DFT (PBEsol) predicts that LiAgCl2 [Pmn21] has a volume of the unit cell of 180.9 Å³, a number of atoms in the cell of 8 and a volume per atom of 22.61 Å³.
hybrid DFT (HSE06) gives CdAgGaSe2S [P1] a volume of the unit cell of 303.7 Å³ and a number of formula units Z of 2.
vdW-DF2 predicts that TiV2S4Se2 [P-3m1] has a volume of the unit cell of 193.4 Å³, a number of atoms in the cell of 9 and a volume per atom of 21.49 Å³.
DFT (r2SCAN) predicts that Y6FeAs2 [P-62m] (remark: doubtful) has a volume of the unit cell of 226.2 Å³ and a number of formula units Z of 1.